Calculated properties

[PBEsol+DMFT] Co2HfGe2 (I4/mmm): linear specific heat coefficient γ = 10.070 mJ/(mol K²)
[PBEsol+DMFT] molybdenum (Mo), +1.6% (110) biaxial strain, out-of-plane dimension fixed: linear specific heat coefficient γ = 1.558 mJ/(mol K²); vs experiment: unstrained Mo (bcc, Im-3m): Sommerfeld coefficient 1.91 mJ/(mol K²)
[PBEsol+DMFT] Ta3Co (P4/mmm): linear specific heat coefficient γ = 10.176 mJ/(mol K²)
[PBEsol+DMFT] Fe3Al2 (Fdd2): linear specific heat coefficient γ = 61.65 mJ/(mol K²)
[PBEsol+DMFT] ZrCo7 (Fm-3m), same cell size and shape as ZrIr7: linear specific heat coefficient γ = 335.28 mJ/(mol K²)
[PBEsol+DMFT] TaMo6 (R-3): linear specific heat coefficient γ = 9.275 mJ/(mol K²)
[PBEsol+DMFT] RhCo2 (P4/nmm), (100) facet, 5.2 Å thick film: linear specific heat coefficient γ = 75.75 mJ/(mol K²)
[PBEsol+DMFT] TiCoAs (Pnma): linear specific heat coefficient γ = 1.464 mJ/(mol K²)
[PBEsol+DMFT] Ta2Cr2AlC3 (P63/mmc): linear specific heat coefficient γ = 19.360 mJ/(mol K²)
[PBEsol+DMFT] TiIrCo4 (F-43m): linear specific heat coefficient γ = 86.94 mJ/(mol K²)
[PBEsol+DMFT] Ir4Co5 (I4/mmm), (110) facet, 11.0 Å thick film: linear specific heat coefficient γ = 80.649 mJ/(mol K²)
[PBEsol+DMFT] La4CoTe2 (I4/mmm), (100) facet, 4.8 Å thick film: linear specific heat coefficient γ = 16.226 mJ/(mol K²)
[PBEsol+DMFT] TiPdAu (I4mm), uniaxial strain ∥ [110]: -2%: linear specific heat coefficient γ = 4.077 mJ/(mol K²)
[PBEsol+DMFT] Ta6VCr2Co3 (Immm): linear specific heat coefficient γ = 46.15 mJ/(mol K²)
[PBEsol+DMFT] nickel disulphide (NiS2), (100) film, thickness ~9 Å, Se replacing the outermost S atoms: linear specific heat coefficient γ = 8.760 mJ/(mol K²)
[PBEsol+DMFT] MnWSe4 (P2/c): linear specific heat coefficient γ = 51.720 mJ/(mol K²)